DFT results

Calculations on Pd₈Sn₂Bi [C2/m] with DFT-r2SCAN yield a palladium 4d density of states at the Fermi energy per eV per palladium atom of 0.29, a tin 5s density of states at the Fermi energy per eV per tin atom of 0.12, a tin 5p density of states at the Fermi energy per eV per tin atom of 0.36, a bismuth 6s density of states at the Fermi energy per eV per bismuth atom of 0.080 and a bismuth 6p density of states at the Fermi energy per eV per bismuth atom of 0.51.